First-principles data

Crystal	Space group	Functional	Net moment [μB/atom]
rhombohedral Hg<sub>2</sub>YNaO<sub>4</sub>	R-3m, rhombohedral	DFT-r2SCAN	0.0
hexagonal niobium disilicide	-	DFT-r2SCAN	0.0
rhombohedral CuYOSe	R-3m, rhombohedral	r2SCAN+rVV10	0.0
rhombohedral Be<sub>3</sub>Sc<sub>4</sub>Ge<sub>4</sub>	R3m, rhombohedral	DFT-r2SCAN	0.0
rhombohedral thallium(III) iodate	R-3, rhombohedral	r2SCAN+rVV10	0.0
Cs2Fe2O(AsO4)2	P-3m1	r2SCAN+U	0.0
rhombohedral Cs<sub>2</sub>TeF<sub>6</sub>	R3m, rhombohedral	DFT-r2SCAN	0.0
tetragonal CrHfC	P4/nmm, tetragonal	DFT-r2SCAN	0.0
YIr2BeSi	I4mm	DFT-PBEsol	0.0
hexagonal NbTlTe<sub>2</sub>	P-6m2, hexagonal	optB88-vdW	0.0
trigonal LiRbSb<sub>2</sub>O<sub>6</sub>	P-31m, trigonal	DFT-r2SCAN	0.0
hexagonal Fe<sub>3</sub>Ge<sub>2</sub>Sb	P6/mmm, hexagonal	DFT-PBE	0.0
trigonal Al<sub>9</sub>Ni<sub>5</sub>Li<sub>4</sub>	P-3m1, trigonal	DFT-PBEsol	0.0
monoclinic P<sub>2</sub>TeO<sub>7</sub>	P2<sub>1</sub>, monoclinic	r2SCAN+rVV10	0.0
cubic IrTlCs<sub>2</sub>Cl<sub>6</sub>	Fm-3m, cubic	DFT-PBEsol	0.0
hexagonal V<sub>6</sub>TiGe<sub>6</sub>	P6/mmm, hexagonal	DFT-r2SCAN	0.0